First-principles data

DFT-HSE06 predicts that Sr2AuSb (Fm-3m) has a unit-cell volume (Z = 4) of 494.1 Å³ and a volume per atom of 30.88 Å³.